Calculated properties

tetragonal CaMoSe4 (space group I41/a, No. 88); PET-OMAD-S (machine-learned potential); cell volume: 630.1 Å³; number of formula units Z: 4
rhombohedral CdCl2 (space group R-3m, No. 166); LDA; volume of the unit cell (hexagonal axes, 9 atoms): 207.7 Å³
Y2IrGe6 (space group Amm2); r²SCAN; cell volume V: 360.9 Å³; number of formula units Z: 2
monoclinic ordered In0.75Al0.25N (space group Cm, No. 8); HSE06; unit cell volume: 225.1 Å³; number of atoms in the cell: 16; volume per atom: 14.07 Å³
tetragonal In2BiSb (space group P4mm, No. 99); PBEsol; unit-cell volume: 113.6 Å³; number of formula units Z: 1
La2Pt3Ag3 (space group Amm2); MACE-MPA-0 (machine-learned potential); conventional cell volume (16 atoms): 344.9 Å³
monoclinic BiVO5 (space group C2/c, No. 15); r²SCAN; volume of the unit cell: 439.9 Å³; number of atoms in the cell: 28; volume per atom: 15.71 Å³
cubic BaAg5 (space group F-43m, No. 216); HSE06; volume of the unit cell (24 atoms): 542.6 Å³
Cd4Te3O11(TeO3) (space group P-1); r²SCAN; unit cell volume (44 atoms): 596.2 Å³; volume per atom: 13.55 Å³
TaAg2In (space group P2/m); HSE06; unit cell volume (4 atoms): 74.64 Å³
trigonal RaHg2P2 (space group P-3m1, No. 164); PET-MAD-S 1.6 (machine-learned potential); unit-cell volume: 137.2 Å³; number of atoms in the cell: 5
orthorhombic CaCdTi4O8 (space group Amm2, No. 38); PBEsol; unit-cell volume (28 atoms): 293.5 Å³; volume per atom: 10.48 Å³
I3Cl (space group P-1); r2SCAN+D4; cell volume V (8 atoms): 319.9 Å³
tetragonal LuOBr (space group P4/nmm, No. 129); r2SCAN+rVV10; unit-cell volume (6 atoms): 116.3 Å³
cubic LiPd7 (space group Fm-3m, No. 225); PBE; cell volume V (32 atoms): 479.4 Å³; volume per atom: 14.98 Å³
triclinic CaZnV2O6 (space group P-1, No. 2); r2SCAN+U; cell volume V: 268.2 Å³; number of formula units Z: 2